Pb2SeS (space group #123) was studied in r2SCAN+rVV10, where its unit cell volume equals 110.5 Å³, its number of formula units Z equals 1 and its volume per atom equals 27.61 Å³. Within r²SCAN, YPuO5 (space group C2/c) is found to have a unit cell volume (28 atoms) of 425.9 Å³. hcp Rh was studied in GFN1-xTB (tight binding), where its unit cell volume equals 28.80 Å³, its number of atoms in the cell equals 2 and its volume per atom equals 14.40 Å³. Pt7Zr4Ge6 (space group #229) was studied in PET-OMat-S (machine-learned potential), where its unit cell volume (Z = 2) equals 587.1 Å³. Within GGA-PBE, Al6AsPN4 (space group Cm) is found to have a unit cell volume (24 atoms) of 324.4 Å³. Within GGA-PBEsol, TiZr2GeO8 (space group #8) is found to have a unit cell volume of 310.9 Å³ and a number of formula units Z of 2. half-Heusler ZrPdGe (space group F-43m) was studied in r²SCAN, where its unit cell volume (12 atoms) equals 230.6 Å³ and its volume per atom equals 19.22 Å³. Within r²SCAN, V6Mo13N20 (space group P-3) is found to have a unit cell volume (Z = 3) of 1127 Å³ and a volume per atom of 9.630 Å³.